According to the RPA on the bulk modulus (on r2SCAN's orbitals), TaZn<sub>3</sub> (No. 221) has a bulk modulus in the random-phase approximation of 130 GPa. According to HSE06 hybrid DFT, Rb<sub>2</sub>LiGa<sub>3</sub>F<sub>12</sub> (No. 166) has a theoretical band gap of 7.86 eV. According to mBEEF, SnSi5C2 (Amm2) has a DOS within ~0.2 eV of E<sub>F</sub> of 0.205 states/eV per atom. At the HSE06 hybrid DFT level, W<sub>2</sub>GaC (No. 160) shows a frequency of the lowest Γ-point optical mode (negative values denote imaginary frequencies) of 109.5 cm-1. At the r2SCAN meta-GGA level, Mg<sub>2</sub>Ag<sub>3</sub>Zn (No. 65) shows a reflectivity (450 nm) of 75 %, a reflectivity (550 nm) of 62 %, a reflectivity (633 nm) of 66 % and a reflectivity (650 nm) of 69 %. According to r2SCAN meta-GGA, NiAl<sub>2</sub> (No. 225) has an E<sub>form</sub> of -0.45 eV atom⁻¹. At the r2SCAN meta-GGA level, the (110) surface of SrLaAlTiO6 (F-43m) shows a specific surface energy of 1.47 J/m^2. At the r2SCAN meta-GGA level, Ba4SrBi3O12 (Im-3m) shows an elastic shear modulus of 59.8 GPa, a Young's modulus of elasticity of 152 GPa, a Poisson coefficient of 0.27, a D<sub>calc</sub> of 7.27 g/cc, a bulk modulus B of 111 GPa and an elastic anisotropy index Aᵁ of 0.42. At the r2SCAN meta-GGA level, Ba<sub>2</sub>AgInO<sub>4</sub> (No. 123) shows an average Bader volume per Ag atom of 30.6 Å^3, an average Bader volume per Ba atom of 25.5 Å^3, an average Bader volume per In atom of 10.8 Å^3 and an average Bader volume per O atom of 14.1 Å^3. At the r2SCAN meta-GGA level, hexagonal LiZnSb (No. 186) shows a static dielectric constant ε<sub>0</sub> of 26.1. At the r2SCAN meta-GGA level, the (112) surface of Ca<sub>2</sub>LaAuF<sub>8</sub> (No. 139) shows a specific surface energy of 0.36 J/m^2. According to PBEsol on HSE06 bands with spin–orbit coupling, conduction electrons in 1T-PtS<sub>2</sub> (remark: The power factor isn't converged with the carriers' mesh of wavevectors) has a carrier drift mobility (300 K) of 510 cm² V⁻¹ s⁻¹, a weighted mobility μ<sub>w</sub> at 300 K of 840 cm² V⁻¹ s⁻¹, a diffusion coefficient D at 300 K of 13 cm²/s, a momentum relaxation time at 300 K of 120 fs, a relative contribution of the acoustic branches to electrical resistivity (nearest 5%) of 40 and a conductivity mass (300 K) of 0.41 m0. At the HSE06 hybrid DFT level, GdInBr<sub>6</sub> (No. 5) shows a theoretical band gap of 3.70 eV. At the r2SCAN meta-GGA level, Ta<sub>12</sub>MoO<sub>33</sub> (No. 5) (remark: signs depend on the cell's orientation) shows a piezoelectric strain coefficient d<sub>14</sub> of -0.5 pC/N, a piezoelectric strain coefficient d<sub>16</sub> of -0.2 pC/N, a piezoelectric strain coefficient d<sub>21</sub> of -0.2 pC/N, a piezoelectric strain coefficient d<sub>22</sub> of 0.0 pC/N, a piezoelectric strain coefficient d<sub>23</sub> of 0.2 pC/N and a piezoelectric strain coefficient d<sub>25</sub> of -0.1 pC/N. At the r2SCAN+rVV10 level, KLiCdSe<sub>2</sub> (No. 156) shows a conduction-band effective mass of 0.20 m0. According to AM05, CaMgC<sub>4</sub> (No. 65) (remark: doubtful: it includes the strain energy of another functional's geometry) has an excess enthalpy over a mechanical mixture of P42/mnm MgC<sub>2</sub> and P42/mnm CaC<sub>2</sub> of 7.150 meV/atom. According to r2SCAN meta-GGA, rhombohedral Ni<sub>3</sub>C has a superconducting gap Δ of 0.023 meV, a λ<sub>L</sub> of 62 nm, a coherence length in the superconducting state of 1800 nm, a phonon-enhanced Sommerfeld coefficient of 8.7 mJ/(K² mol of formula units), a N_↑(E<sub>F</sub>) + N_↓(E<sub>F</sub>) of 0.68 per eV per atom and an ω<sub>p</sub> of 3.7 eV. According to PET-OMat-S (machine-learned potential), BaSrMg<sub>5</sub>Hg<sub>5</sub> (No. 47) has a bulk modulus B of 33 GPa. At the r2SCAN meta-GGA level, the (110) surface of Ti<sub>7</sub>NbN<sub>8</sub> (No. 225) (top layer half a plane of Ti<sub>4</sub>N<sub>4</sub>, then Ti<sub>3</sub>NbN<sub>4</sub>) shows a mean of the two principal surface stresses (tension positive) of 0.5 N/m. At the HSE06 hybrid DFT level, the (001) surface of AgVP<sub>2</sub>Se<sub>6</sub> (No. 1) (top layer 3 Se, then P, from the bulk band edges) shows a surface EA of 4.40 eV. According to r2SCAN meta-GGA, Ca3V2Cu2P4 (P-3m1) has a Ca-3d N(E<sub>F</sub>) per eV per Ca atom of 0.18, a V-3d N(E<sub>F</sub>) per eV per V atom of 1.01, a Cu-3d N(E<sub>F</sub>) per eV per Cu atom of 0.068 and a P-3p N(E<sub>F</sub>) per eV per P atom of 0.11. According to PET-OMAD-S+D3(BJ) (machine-learned potential), a sheet of ZrSnSe4 (P21/m) (1 layer) has a cleavage energy of 0.63 J/m^2. At the r2SCAN+rVV10 with HSE06 band edges level, the point defect Li<sub>Cd</sub> in Cd<sub>2</sub>ZnTe<sub>2</sub>Se (No. 36) (in the growth that favours it most) shows a defect formation energy at the valence band maximum (q = 0) of 0.96 eV and a defect formation energy at the valence band maximum (q = -1) of 1.02 eV. At the r2SCAN+U+rVV10 level, MnB2I8 (C2/m) shows a volume per atom of 36.3 Å3/atom. At the PBEsol+DMFT level, PdAgO2 (Pmna) shows a theoretical band gap of 0.00 eV. According to r2SCAN meta-GGA, the (0001) surface of Zr4AlN2 (P63/mmc) has a r2SCAN E<sub>ads</sub>(H<sub>2</sub>, molecular) of -0.38 eV. According to r2SCAN meta-GGA, Eu2Pt4AlSi3 (P-4m2) has an aluminum 3p occupation number per atom of 2.0, an occupied Al 3p band center relative to the Fermi level of -3.79 eV, a silicon 3p occupation number per atom of 2.8 and an occupied Si 3p band center relative to the Fermi level of -3.96 eV. According to r2SCAN meta-GGA, Zr<sub>4</sub>InGa (No. 97) has a DOS within ~0.2 eV of E<sub>F</sub> of 0.939 states/eV per atom, a Drude plasma energy ħω_p averaged over directions of 3.792 eV, a basal-plane Drude plasma energy ħω_p of 3.284 eV, a Drude plasma energy ħω_p along the c axis of 4.645 eV, a mean ρ<sub>0</sub> × λ over crystal directions of 13.49 10⁻¹⁶ Ω m² and a ρ<sub>0λ</sub> within the basal plane of 16.46 10⁻¹⁶ Ω m². At the r2SCAN meta-GGA level, Y<sub>2</sub>Rh<sub>2</sub>Pd (No. 127) shows an E<sub>form</sub> of -0.78 eV atom⁻¹. According to r2SCAN meta-GGA, Zn<sub>2</sub>VN<sub>3</sub> (No. 44) has an E<sub>form</sub> of -0.59 eV atom⁻¹. At the r2SCAN meta-GGA level, HfZrCu<sub>2</sub>GeSi (No. 107) shows a mean E<sub>vac</sub> for a set of vacancies of 2.40 eV. According to r2SCAN shifted to the HSE06 gap, ScAl<sub>2</sub>B<sub>28</sub> (No. 1) has a refractive index at 589 nm at 51° to the c axis of 2.96, a refractive index at 589 nm at 39° to the c axis of 3.33 and a RI at 589 nm (vibration direction 12° from a) of 3.43.